Calculated properties

Zn₄Au₈Sc in I4/mmm was studied in r²SCAN, where its density of states at the Fermi level with spin-orbit coupling equals 0.33 per eV per atom.
Within r2SCAN+rVV10, Sr5Si2I2 in Cmce is found to have a calculated band gap E_g of 0.3 eV.
Cu₅Ge₂S₇ in C2 was studied in r²SCAN, where its elastic modulus c11 equals 134 GPa, its elastic modulus c12 equals 69.3 GPa, its elastic modulus c13 equals 52.7 GPa, its elastic modulus c22 equals 114 GPa, its elastic modulus c23 equals 72.1 GPa and its elastic modulus c33 equals 127 GPa.
Cs3GdP2S8 in P21 was studied in r2SCAN+rVV10, where its Weiss temperature θ_W equals -0.50 K.